With HSE06 hybrid DFT, we obtain for MoRh6Ga (P4/mmm) a volume of the unit cell (8 atoms) of 109.4 Å³.

Calculations on Mo2Cr3Fe (R-3m) with HSE06 hybrid DFT yield a volume of the unit cell (hexagonal axes, 18 atoms) of 222.5 Å³.

Calculations on YMgB14 (Imma) with r2SCAN meta-GGA yield a volume of the unit cell (64 atoms) of 519.0 Å³.

With HSEsol, we obtain for hexagonal TiB2 a volume of the unit cell of 24.81 Å³, a number of formula units Z of 1 and a volume per atom of 8.270 Å³.

Calculations on NiAgIn4 (P4/mmm) with r2SCAN+rVV10 yield a volume of the unit cell of 127.3 Å³, a number of atoms in the cell of 6 and a volume per atom of 21.21 Å³.

Calculations on Ba4ZrO6 (R-3c) with r2SCAN meta-GGA yield a volume of the unit cell (hexagonal axes, Z = 6) of 1214 Å³.

With r2SCAN meta-GGA, we obtain for NbSiSb (P4/nmm) a volume of the unit cell (Z = 2) of 109.9 Å³.

Calculations on ordered W0.5Mo0.5S2 (Cc) with GFN1-xTB (tight binding) (remark: doubtful: it relaxed to a cell whose proportions differ from the given one's by over 8%) yield a volume of the unit cell (24 atoms) of 412.1 Å³.

With r2SCAN+U, we obtain for Rb2Mn4O3F9 (R3) a volume of the unit cell (hexagonal axes, Z = 3) of 790.6 Å³.

Calculations on Ru2Si (P-62m) with r2SCAN meta-GGA yield a volume of the unit cell (Z = 3) of 117.5 Å³.

Calculations on Zn2CdHgTe3Se (Cm) with HSE06 hybrid DFT yield a volume of the unit cell (16 atoms) of 487.6 Å³ and a volume per atom of 30.47 Å³.

Calculations on Mg3ZnO4 (R-3m) with SevenNet-l3i5+D3(BJ) (machine-learned potential) yield a volume of the unit cell (hexagonal axes) of 227.3 Å³ and a number of formula units Z of 3.

With DFT (PBEsol), we obtain for Sc2AlN3 (Cmcm) a volume of the unit cell of 247.8 Å³ and a number of formula units Z of 4.

Calculations on GaAlNP (Pmm2) with DFT (PBE) yield a volume of the unit cell of 62.85 Å³, a number of atoms in the cell of 4 and a volume per atom of 15.71 Å³.

Calculations on Na3Li4Mg3Cl13 (P6_3) with r2SCAN meta-GGA yield a volume of the unit cell (46 atoms) of 1120 Å³.

Calculations on CaZrGe2O7 (C2) with r2SCAN meta-GGA yield a volume of the unit cell (22 atoms) of 295.5 Å³.

With r2SCAN+SOC, we obtain for Y6Zn2AlIn3 (I4mm) a volume of the unit cell of 592.1 Å³, a number of atoms in the cell of 24 and a volume per atom of 24.67 Å³.

With r2SCAN meta-GGA, we obtain for SrY2BiSe6 (P2_1/c) a volume of the unit cell (Z = 4) of 1077 Å³ and a volume per atom of 26.92 Å³.

Calculations on KGaBiH (P3m1) with r2SCAN+D3(BJ) yield a volume of the unit cell (4 atoms) of 100.6 Å³.

With DFT (PBEsol), we obtain for BaTeO3 (P2_1/m) a volume of the unit cell of 181.3 Å³, a number of atoms in the cell of 10 and a volume per atom of 18.13 Å³.

Calculations on AlB2-type NbB2 (P6/mmm) with r2SCAN+rVV10 yield a volume of the unit cell (Z = 1) of 27.60 Å³.

Calculations on La2CuAl7 (P-4m2) with r2SCAN meta-GGA yield a volume of the unit cell (Z = 1) of 205.1 Å³.

Calculations on RhVO4 (Cmcm) with r2SCAN meta-GGA yield a volume of the unit cell of 288.2 Å³ and a number of formula units Z of 4.

Calculations on Sc2Al3BN6 (P3m1) with DFT (PBE) yield a volume of the unit cell (Z = 1) of 134.4 Å³.

With PBE+rVV10L, we obtain for trigonal Te (P3_121) a volume of the unit cell (3 atoms) of 100.3 Å³ and a volume per atom of 33.43 Å³.

Calculations on cubic perovskite CsCdBr3 (Pm-3m) with r2SCAN+rVV10 yield a volume of the unit cell (Z = 1) of 165.9 Å³.

With PBE0, we obtain for La3Te4 (I-43d) a volume of the unit cell of 899.4 Å³ and a number of atoms in the cell of 28.

Calculations on Na2Li2MgZnTe4 (Cm) with PBE0 yield a volume of the unit cell of 545.8 Å³, a number of formula units Z of 2 and a volume per atom of 27.29 Å³.

With DFT (PBEsol), we obtain for GdRu2GeSi (I4mm) a volume of the unit cell (Z = 2) of 169.2 Å³.

Calculations on CaAu8Al4 (I4/mmm) with r2SCAN meta-GGA yield a volume of the unit cell of 459.9 Å³ and a number of formula units Z of 2.

Calculations on Ba2LuTaO6 (Fm-3m) with r2SCAN meta-GGA yield a volume of the unit cell (Z = 4) of 589.6 Å³.

With HSE06 hybrid DFT, we obtain for Ga3AlAsSb3 (Pmm2) a volume of the unit cell of 219.0 Å³ and a number of atoms in the cell of 8.